AMSET (on r²SCAN's bands) predicts that scheelite-type NaO4Re has a mobility of electrons in the photodiode of 1.4 cm²/(V s) and a mobility of holes in the photodiode of 1.0 cm²/(V s).
r²SCAN with HSE06 band edges gives the molybdenum vacancy in triclinic Ag2Mo2O7 (2i, frac. coords. 0.33 0.32 0.75, atomic μ fixed by the host's decomposition phases) (remark: further charges may be stable) a formation energy with Fermi level in mid gap of 3.71 eV.
r²SCAN+U predicts that a B2FeInO6(01-12) slab (space group R-3) has a surface energy of 1.06 J/m².
HSE06 gives Al2BGaP4 (space group R3m) a calculated band gap of 1.71 eV.
r²SCAN+rVV10 with HSE06 band edges predicts that P63mc AlN(0001)B on R-3m Ca2Pt3O8(0001), fit 2 has a valence offset (film less substrate) of 0.841 eV and a conduction offset (film less substrate) of 3.52 eV.
r2SCAN predicts that CaPPd2 (space group Pnma) has a states at the Fermi level per eV per atom of its element (Ca 3d) of 0.19, a states at the Fermi level per eV per atom of its element (Pd 4d) of 0.30 and a states at the Fermi level per eV per atom of its element (P 3p) of 0.52.
r2SCAN gives B5Cu3Pt9 (space group P-62m) a states at the Fermi level of 0.20 per eV per atom.
r²SCAN+rVV10 with HSE06 band edges gives a trigonal ZrSe2(0001)/hexagonal MoS2(0001) heterostructure a valence offset (film less substrate) of 0.0100 eV and a conduction offset (film less substrate) of -0.591 eV.
r²SCAN+U gives LaMnO4Rh (space group P-1) a density of 7.16 g/cm³ and a states at Fermi level of 0.151 per eV per atom.
rev-vdW-DF2 gives Bi3InS6 (space group R3m) a density of 6.14 g/cm³ and an energy above competing phases of 27 meV/atom.
r2SCAN gives AsGa4N3 (space group P3m1) (uniaxially strained by -1.5% along [1-100]) a lowest optical phonon at the zone centre (negative if imaginary) of 57.53 cm⁻¹.
r²SCAN+U gives BaNp2O7Rb2 (space group I4/mmm) a sizes of spin moments (with spin-orbit coupling, Np) of 1.63 μB.
r2SCAN gives Al3Hf3Ir2Rh (space group P-62m) a field gradient Vzz (Rh) of 9.71 ×10²¹ V/m² and a field gradient's asymmetry (Rh) of 0.00.
evGW0@r²SCAN gives MgSSeZn (space group Pmm2) a calculated band gap of 3.83 eV.
HSE06 + SOC predicts that electrons in Au2S (space group Pn-3m) has a Seebeck coefficient at 900 K (doping 1e+18 per cm³) of -560 μV/K, a Seebeck coefficient at 900 K (doping 1e+19 per cm³) of -365 μV/K and a Seebeck coefficient at 900 K (doping 1e+20 per cm³) of -197 μV/K.
r2SCAN gives RbLa(SO4)2 (space group P2/c) a quadrupole coupling size (La) of 34.2 MHz, a highest NQR line (La) of 6.95 MHz, a field gradient Vzz (S) of -3.00 ×10²¹ V/m², a field gradient's asymmetry (S) of 0.94, a quadrupole coupling size (S) of 5.04 MHz and a highest NQR line (S) of 2.87 MHz.
r²SCAN+rVV10 gives As2S5 (space group Fdd2) a formation energy of -0.06 eV per atom. As measured, As2S5 (amorphous) has a formation enthalpy of -34.76 kcal/mol, or -0.2153 eV/atom (298 K).
r²SCAN+rVV10 with HSE06 band edges gives Fd-3m Si(100) on R-3m Ba2NF(10-14) a valence offset (film less substrate) of 0.30 eV and a conduction offset (film less substrate) of -0.42 eV.
HSE06 + SOC predicts that p-type transport in Ag3TaTe4 (space group P-43m) has a Seebeck coefficient at 300 K (doping 1e+18 per cm³) of 468 μV/K, a Seebeck coefficient at 300 K (doping 1e+19 per cm³) of 274 μV/K, a Seebeck coefficient at 300 K (doping 1e+20 per cm³) of 114 μV/K and a Seebeck coefficient at 300 K (doping 1e+21 per cm³) of 41 μV/K.
r2SCAN predicts that the (013) surface of RhIrPt (space group Pmmn) (remark: on (013), O next to Rh, H to Pt) has a barrier to splitting adsorbed H2O in r2SCAN of 0.89 eV, a barrier to splitting gaseous H2O in r2SCAN of 0.28 eV, an energy of H2O's fragments side by side in r2SCAN of -0.47 eV and a transition-state energy for splitting H2O in r2SCAN of 0.28 eV.
r²SCAN+rVV10 gives orthorhombic Cs2P3(111) on a rhombohedral RbSmS2(0001) substrate a work of separation of 0.325 J/m², a shortest distance across of 3.25 Å and an interface dipole of 1.92 eV.
r²SCAN+rVV10 predicts that monoclinic Ni3Sn4(001) on a cubic BAs(110) substrate (remark: this method failed a lab check: work of separation) has a work of separation of 1.36 J/m².
r2SCAN predicts that Y9Pt6Ga27H (space group Imm2) (no spin) has a volume of 18.0 Å³ per atom.
r²SCAN+rVV10 predicts that Mg2Ga2Se5 (space group P-3m1) has a shear modulus of 22.7 GPa, a Young's modulus of 57.4 GPa, a Poisson ratio of 0.26, a density of 4.64 g/cm³, a hydrostatic bulk modulus of 38.0 GPa and a universal anisotropy index of 0.98.
r2SCAN predicts that CeMg3 (space group Fm-3m) has a reflectance (450 nm) of 60 %, a reflectance (550 nm) of 58 %, a reflectance (633 nm) of 60 % and a reflectance (650 nm) of 60 %.
r²SCAN+rVV10 gives Y6PdSb2 (space group P-62m) a net spin moment (with spin-orbit coupling) of 4.52 μB per formula unit.
r2SCAN gives Al4Au3Cu7 (space group C2/m) a unscreened plasma energy of free electrons of 6.97 eV, a least unscreened plasma energy over polarisations of 6.44 eV, a lowest plasmon of 14.69 eV, a plasmonic quality −ε1/ε2 at 633 nm of 0.64, a sunlight absorbed by an opaque piece of 28 % and a daylight through a 10 nm film of 36 %.
HSE06 + SOC predicts that p-type transport in Fe2P-type GePd2 has a highest power factor over relaxation time (300 K) of 0.59 ×10¹⁰ W/(m K² s), a highest power factor over relaxation time (600 K) of 2.2 ×10¹⁰ W/(m K² s) and a highest power factor over relaxation time (900 K) of 4.5 ×10¹⁰ W/(m K² s).
HSE06 predicts that C17H15ClO2S (space group P-1) has a calculated band gap of 4.17 eV.
PBEsol gives Ba2Tl2O5 (space group Ima2) (-1.2% biaxial strain in the (001) plane) a lowest optical phonon at the zone centre (negative if imaginary) of -149.5 cm⁻¹.
r²SCAN+U predicts that CoO6PdTe (space group P-31c) (temperature: 600 K) has a lattice thermal conductivity of 6.4 W/(m K), an isotopically pure lattice thermal conductivity of 6.4 W/(m K), a lattice thermal conductivity in 100 nm grains of 4.7 W/(m K), a lattice thermal diffusivity of 1.9 mm²/s, an isochoric heat capacity of 3.40 MJ/(m³ K) and a heat capacity weighted anharmonic linewidth percent of frequency of 1.7.
HSE06 predicts that barium substituting for hafnium neighboring calcium substituting for hafnium in monoclinic HfO2 (remark: the host may rearrange around Ba_Hf–Ca_Hf(+1); a lower state of Ba_Hf–Ca_Hf(+1) may be missing) has a net spin moment (charge +1) of 1 μB.